DFT results

[DFT (PBE)] Sn2Ge5Si (P3m1, trigonal), neutral missing germanium atom (site 1 of 5), in-plane strain: -2.4% biaxial, plane: (0001), cell size: 32 atoms, μi = μi(pure element) (remark: doubtful: it includes the strain energy of another functional's geometry): defect formation enthalpy ΔHf = -0.19 eV
[WC] Sn2SiGe3 (P3m1, trigonal), neutral tin antisite on the silicon site (next to 4 Sn), 36-atom supercell, referenced to the pure elements (remark: doubtful: it includes the strain energy of another functional's geometry): defect formation enthalpy ΔHf = 0.13 eV